r2SCAN+rVV10 shifted to the HSE06 gap predicts that KNa3Br4 (Cmmm) has a refractive index n (λ → ∞) of 1.67, a high-frequency dielectric constant ε_∞ of 2.79, an index of refraction at 589 nm of 1.70, a Δn(λ → ∞) of 0.001, an optical anisotropy Δn (589 nm) of 0.002 and an Abbe's number of 36.